| crystal | symmetry | method | result |
|---|---|---|---|
| RbSbO2 | No. 15 | DFT (PBEsol) | volume of the unit cell (Z = 4) 332.0 Å³ |
| RuRh4Pt4 intermetallic | No. 139 | PET-OMat-S (machine-learned potential) | volume of the unit cell 264.5 Å³; number of atoms in the cell 18 |
| tetragonal TiIr | - | HSE12s+SOC | volume of the unit cell (2 atoms) 29.35 Å³ |
| TlLi2Sb | Fm-3m | PET-OMAD-S (machine-learned potential) | volume of the unit cell (Z = 4) 335.2 Å³ |
| Ti4TeO3 | No. 187 | SevenNet-0 (machine-learned potential) | volume of the unit cell 100.1 Å³; number of formula units Z 1 |
| yttrium rhodium hydride YRhH3 | No. 221 | r2SCAN meta-GGA | volume of the unit cell 48.50 Å³; number of atoms in the cell 5 |
| C4H15B11Br6Pb | P-1 | rVV10 | volume of the unit cell (74 atoms) 998.1 Å³; volume per atom 13.49 Å³ |
| platinum gallium arsenide Pt8Ga2As | No. 123 | r2SCAN meta-GGA | volume of the unit cell (Z = 1) 169.9 Å³ |
| barium copper arsenide BaCuAs | No. 187 | DFT (PBEsol) | volume of the unit cell (3 atoms) 72.17 Å³ |
| strontium titanium trioxide | No. 38 | DFT-LDA | volume of the unit cell 114.7 Å³; number of atoms in the cell 10 |
| NbMoSi2 | P3m1 | PET-OMat-S (machine-learned potential) | volume of the unit cell 125.1 Å³; number of formula units Z 2 |
| Ba2MnNiAs2N | P1 | DFT (PBEsol) | volume of the unit cell 142.3 Å³; number of atoms in the cell 7; volume per atom 20.33 Å³ |
| C7H4BrNO | No. 4 | HSE06+D3 | volume of the unit cell 335.7 Å³; number of atoms in the cell 28 |
| sodium hafnate | No. 12 | r2SCAN meta-GGA | volume of the unit cell (24 atoms) 293.5 Å³ |
| CdY3Al2 intermetallic | No. 123 | DFT (PBEsol) | volume of the unit cell (Z = 1) 140.7 Å³; volume per atom 23.46 Å³ |
| magnesium cadmium lead oxide Mg2CdPbO4 | No. 99 | rev-vdW-DF2 | volume of the unit cell (8 atoms) 122.4 Å³; volume per atom 15.30 Å³ |
| yttrium iron sulfide Y2Fe9S8 | No. 12 | r2SCAN meta-GGA | volume of the unit cell (Z = 2) 632.3 Å³ |
| AuGa2 intermetallic | No. 225 | r2SCAN meta-GGA | volume of the unit cell (12 atoms) 227.2 Å³ |
| layered perovskite K2MgF4 | - | r2SCAN+rVV10 | volume of the unit cell 202.3 Å³; number of atoms in the cell 14; volume per atom 14.45 Å³ |
| lanthanum vanadium germanide La2V2Ge3 | No. 63 | r2SCAN meta-GGA | volume of the unit cell 615.7 Å³; number of formula units Z 4; volume per atom 21.99 Å³ |
| CuPb4Se4S4 | R3m | PET-MAD-S 1.6 (machine-learned potential) | volume of the unit cell (hexagonal axes, 39 atoms) 1036 Å³ |
| silver copper aluminum sulfide AgCuAl2S4 | No. 82 | r2SCAN meta-GGA | volume of the unit cell (Z = 2) 315.8 Å³ |
| rubidium iodide | No. 160 | r2SCAN+D3(BJ)-ATM | volume of the unit cell (hexagonal axes, Z = 6) 593.7 Å³; volume per atom 49.48 Å³ |
| GeSc2Se2Te2 | R-3m | rSCAN | volume of the unit cell (hexagonal axes, 21 atoms) 631.7 Å³ |